{"formula": "Sc2IrPt3Si4", "sg": "P-4m2", "xc": "r2SCAN", "energy above the hull (EAH) [meV per atom]": 33, "cohesive energy [eV atom⁻¹]": 6.14, "total DOS at the Fermi energy [per eV per atom]": 0.38, "Sommerfeld parameter γ from the bare DOS at EF [mJ/(mol K²)]": 9.0, "mass density [g/cm3]": 10.15, "formation energy with SOC [eV atom⁻¹]": -1.040}
{"formula": "Pd2PtAg", "sg": "Cmmm", "xc": "r2SCAN", "energy above the hull (EAH) [meV per atom]": 0.0, "cohesive energy [eV atom⁻¹]": 4.25, "total DOS at the Fermi energy [per eV per atom]": 1.02, "Sommerfeld parameter γ from the bare DOS at EF [mJ/(mol K²)]": 9.64, "mass density [g/cm3]": 13.87, "formation energy with SOC [eV atom⁻¹]": -0.067}
{"formula": "ScFeZn11", "sg": "C2/m", "xc": "r2SCAN", "energy above the hull (EAH) [meV per atom]": 33, "cohesive energy [eV atom⁻¹]": 2.04, "total DOS at the Fermi energy [per eV per atom]": 0.32, "Sommerfeld parameter γ from the bare DOS at EF [mJ/(mol K²)]": 9.8, "mass density [g/cm3]": 7.19}
{"formula": "VFe4Au", "sg": "F-43m", "xc": "r2SCAN", "energy above the hull (EAH) [meV per atom]": 79, "cohesive energy [eV atom⁻¹]": 4.48, "total DOS at the Fermi energy [per eV per atom]": 0.68, "Sommerfeld parameter γ from the bare DOS at EF [mJ/(mol K²)]": 9.54, "mass density [g/cm3]": 9.88, "formation energy with SOC [eV atom⁻¹]": -0.029}
{"formula": "SrAg2Al2", "sg": "P4/nmm", "xc": "r2SCAN", "energy above the hull (EAH) [meV per atom]": 46, "cohesive energy [eV atom⁻¹]": 3.20, "total DOS at the Fermi energy [per eV per atom]": 0.46, "Sommerfeld parameter γ from the bare DOS at EF [mJ/(mol K²)]": 5.35, "mass density [g/cm3]": 5.40}
{"formula": "Mn4Pd3Au8", "sg": "P4/mmm", "xc": "r2SCAN", "energy above the hull (EAH) [meV per atom]": 52, "cohesive energy [eV atom⁻¹]": 3.79, "total DOS at the Fermi energy [per eV per atom]": 0.31, "Sommerfeld parameter γ from the bare DOS at EF [mJ/(mol K²)]": 11.1, "mass density [g/cm3]": 13.83, "formation energy with SOC [eV atom⁻¹]": -0.298}
{"formula": "AgAl5", "sg": "P-1", "xc": "r2SCAN", "energy above the hull (EAH) [meV per atom]": 33, "cohesive energy [eV atom⁻¹]": 3.45, "total DOS at the Fermi energy [per eV per atom]": 0.34, "Sommerfeld parameter γ from the bare DOS at EF [mJ/(mol K²)]": 4.80, "mass density [g/cm3]": 4.15}
{"formula": "Pd9AgBi2", "sg": "P4/mmm", "xc": "r2SCAN", "energy above the hull (EAH) [meV per atom]": 8, "cohesive energy [eV atom⁻¹]": 3.88, "total DOS at the Fermi energy [per eV per atom]": 0.54, "Sommerfeld parameter γ from the bare DOS at EF [mJ/(mol K²)]": 15.4, "mass density [g/cm3]": 12.36, "formation energy with SOC [eV atom⁻¹]": -0.146}